| compound | space group | theory | −ΔE for reaction with Mg(s) [eV per Mg atom] | first-step mass gain due to Mg uptake [%] |
|---|---|---|---|---|
| ZrAl3 | P63/mmc | r2SCAN | 0.00 | 0.0 |